Q: What does DFT-PBE give for Pb3Sn3STe5 (Pmmm)?
A: The softest optical mode frequency at q = 0 (negative if unstable) is -84.33 cm⁻¹.

Task: estimate the DFT-r2SCAN result for hcp yttrium (P6₃/mmc, #194) (biaxial ε∥ = +1.5%, (0001) plane).
Answer: softest optical mode frequency at q = 0 (negative if unstable) 89.19 cm⁻¹, phonon-limited in-plane resistivity ρab at room temperature 82.49 μΩ·cm, 300 K lattice-scattering resistivity along c 32.15 μΩ·cm, electron-phonon coupling constant λ 0.632 and electronic mean free path at room temperature 2.233 nm
Experiment gives unstrained Y (P63/mmc) a resistivity of 72.5 μΩ cm (single crystal, in the basal plane, 298 K). Experiment gives unstrained Y (hcp, P63/mmc) a resistivity of 34.6 μΩ cm (along c, 300 K). Experiment gives unstrained Y (α, P63/mmc) an electron–phonon coupling constant of 0.3.

Q: What does PET-OMAD-S (machine-learned potential) give for Pd2CuIn (P-6m2)?
A: The softest optical mode frequency at q = 0 (negative if unstable) is 81.52 cm⁻¹.

Q: What does LAK give for ordered Si₀.₅Ge₀.₅ (R3̄m, #166)?
A: The softest optical mode frequency at q = 0 (negative if unstable) is 105.0 cm⁻¹.

Q: What does DFT-PBEsol give for NaTl-type LiGa (biaxial ε∥ = -2%, (001) plane)?
A: The softest optical mode frequency at q = 0 (negative if unstable) is 175.0 cm⁻¹.

Task: estimate the PBE+D3(BJ) result for CdCl2 (R-3m) (+2.4% uniaxial strain along [11-20]).
Answer: softest optical mode frequency at q = 0 (negative if unstable) 124.1 cm⁻¹, average lattice thermal conductivity at room temperature 2.097 W m⁻¹ K⁻¹, κph(300 K) perpendicular to the c axis 2.726 W m⁻¹ K⁻¹, lattice contribution to the c-axis thermal conductivity at room temperature 0.839 W m⁻¹ K⁻¹ and direction-averaged lattice contribution to the thermal conductivity at room temperature with every element isotopically pure 2.110 W m⁻¹ K⁻¹

Task: estimate the DFT-PBEsol result for B2AlP2As (P3m1).
Answer: softest optical mode frequency at q = 0 (negative if unstable) 74.90 cm⁻¹

Task: estimate the DFT-PBEsol result for D022 titanium trialuminide (+1.6% axial strain in the [001] direction).
Answer: softest optical mode frequency at q = 0 (negative if unstable) 195.3 cm⁻¹, phonon-limited in-plane resistivity ρab at room temperature 9.335 μΩ·cm, 300 K lattice-scattering resistivity along c 10.56 μΩ·cm, electron-phonon coupling constant λ 0.159 and electronic mean free path at room temperature 15.97 nm
Experimentally, TiAl3 (I4/mmm) has a resistivity of 20 μΩ cm (film, approximate value).

Q: What does PET-OMAD-S (machine-learned potential) give for WZrTi₂N₂ (Amm2, #38)?
A: The softest optical mode frequency at q = 0 (negative if unstable) is 116.8 cm⁻¹.

Task: estimate the PET-MAD-S 1.6 (machine-learned potential) result for ZrNb₂CN₂ (I4/mmm, #139).
Answer: softest optical mode frequency at q = 0 (negative if unstable) 133.7 cm⁻¹

Q: What does PBE+D3 give for Be (P63/mmc) (at 2.5 GPa)?
A: The softest optical mode frequency at q = 0 (negative if unstable) is 487.3 cm⁻¹.

Q: What does SevenNet-l3i5 (machine-learned potential) give for NaAu2Sb (Fm-3m)?
A: The softest optical mode frequency at q = 0 (negative if unstable) is 18.04 cm⁻¹.

Task: estimate the DFT-PBEsol result for HfZrCAs (P4/mmm).
Answer: softest optical mode frequency at q = 0 (negative if unstable) -52.45 cm⁻¹

Task: estimate the DFT-PBEsol result for B₃N₂As (I4̄m2, #119) (-1% axial strain in the [100] direction).
Answer: softest optical mode frequency at q = 0 (negative if unstable) 254.6 cm⁻¹, average lattice thermal conductivity at room temperature 123.5 W m⁻¹ K⁻¹, κph(300 K) perpendicular to the c axis 152.4 W m⁻¹ K⁻¹ and direction-averaged lattice contribution to the thermal conductivity at room temperature with every element isotopically pure 128.2 W m⁻¹ K⁻¹

Task: estimate the DFT (LDA) result for α-hafnium metal (at 1.5 GPa).
Answer: softest optical mode frequency at q = 0 (negative if unstable) 74.32 cm⁻¹

Q: What does DFT-r2SCAN give for Sc₂Si (P6₃/mmc, #194)?
A: The softest optical mode frequency at q = 0 (negative if unstable) is 145.8 cm⁻¹.

Q: What does PET-OMat-S (machine-learned potential) give for galena (PbS) (Fm-3m) (-1.5% biaxial strain in the (001) plane)?
A: The softest optical mode frequency at q = 0 (negative if unstable) is 36.73 cm⁻¹.

Q: What does DFT-PBEsol give for Ni₃Pb₂O₂ (R3̄m, #166)?
A: The softest optical mode frequency at q = 0 (negative if unstable) is -45.53 cm⁻¹.

Task: estimate the DFT-PBEsol result for Ti₂CuAl (P4/mmm, #123).
Answer: softest optical mode frequency at q = 0 (negative if unstable) 160.1 cm⁻¹, phonon-limited in-plane resistivity ρab at room temperature 24.64 μΩ·cm, 300 K lattice-scattering resistivity along c 43.32 μΩ·cm, electron-phonon coupling constant λ 0.344 and electronic mean free path at room temperature 4.976 nm

Task: estimate the SevenNet-l3i5 (machine-learned potential) result for Mg2Si (Fm-3m) (-0.75% biaxial strain in the (001) plane).
Answer: softest optical mode frequency at q = 0 (negative if unstable) 195.5 cm⁻¹

Q: What does DFT-PBEsol give for Fe4RhCo3 (P4/mmm)?
A: The softest optical mode frequency at q = 0 (negative if unstable) is 132.4 cm⁻¹.

Q: What does DFT-PBEsol give for CsAu₃Te₂ (P3̄m1, #164)?
A: The softest optical mode frequency at q = 0 (negative if unstable) is 10.61 cm⁻¹, the mean electronic dielectric constant ε∞ is 7.524 and the directionally averaged long-wavelength refractive index is 2.743.

Task: estimate the non-SCC DFTB (tight binding) result for w-BN (P63mc) (+1% biaxial strain in the (10-10) plane).
Answer: softest optical mode frequency at q = 0 (negative if unstable) 454.2 cm⁻¹

Q: What does PET-OMat-S (machine-learned potential) give for InPd (P6̄m2, #187) (same cell size and shape as LiPd)?
A: The softest optical mode frequency at q = 0 (negative if unstable) is 150.2 cm⁻¹.

Task: estimate the DFT-r2SCAN result for HfMoN₂ (P6̄m2, #187) (same cell size and shape as HfNbN₂).
Answer: softest optical mode frequency at q = 0 (negative if unstable) 78.99 cm⁻¹

Task: estimate the DFT-PBEsol result for TiTaNbC₃ (I4mm, #107).
Answer: softest optical mode frequency at q = 0 (negative if unstable) 166.3 cm⁻¹, phonon-limited in-plane resistivity ρab at room temperature 16.54 μΩ·cm, 300 K lattice-scattering resistivity along c 15.13 μΩ·cm, electron-phonon coupling constant λ 0.569 and electronic mean free path at room temperature 5.666 nm

Q: What does DFT-r2SCAN give for Ta₂Mo₂CN (I4̄m2, #119)?
A: The softest optical mode frequency at q = 0 (negative if unstable) is 147.1 cm⁻¹.

Q: What does PET-OMat-S (machine-learned potential) give for ScGaAl₂N₄ (R3m, #160)?
A: The softest optical mode frequency at q = 0 (negative if unstable) is 119.6 cm⁻¹, the average lattice thermal conductivity at room temperature is 8.577 W m⁻¹ K⁻¹, the κph(300 K) perpendicular to the c axis is 10.20 W m⁻¹ K⁻¹ and the direction-averaged lattice contribution to the thermal conductivity at room temperature with every element isotopically pure is 8.600 W m⁻¹ K⁻¹.

Task: estimate the PET-MAD-S 1.6 (machine-learned potential) result for AgSb (P6̄m2, #187).
Answer: softest optical mode frequency at q = 0 (negative if unstable) 53.51 cm⁻¹

Task: estimate the DFT-r2SCAN result for W3Re2 (R-3m).
Answer: softest optical mode frequency at q = 0 (negative if unstable) 122.7 cm⁻¹

Task: estimate the DFT-PBE result for AlB2-type ZrB2 (P6/mmm) (-0.8% biaxial strain in the (11-20) plane).
Answer: softest optical mode frequency at q = 0 (negative if unstable) 453.1 cm⁻¹

Task: estimate the CHGNet 0.3.0 (machine-learned potential) result for B2 MgY (Pm-3m) (+0.8% uniaxial strain along [110]).
Answer: softest optical mode frequency at q = 0 (negative if unstable) 156.4 cm⁻¹